First-principles data

At the vdW-DF3-opt2 level, CeOs4P12 (space group Im-3) shows a B0 of 179 GPa. In the lab, it shows a bulk modulus of 150 GPa (filled skutterudite, LaFe4P12 type, x-ray diffraction).